DFT results

We ran DFT-r2SCAN on Bh CoPt (space group P-6m2) and found that its unit cell volume (2 atoms) is 26.74 Å³.